Q: What does r2SCAN+rVV10 give for K2HfCl6 (I4/m, tetragonal)?
A: The density ρ is 3.21 g/cc, the formation energy with respect to competing phases is -100 meV/atom and the E_coh is 4.14 eV/atom.

Task: estimate the r2SCAN+D4 result for ZrTeSe (P3m1).
Answer: net magnetization 0.00 μB per atom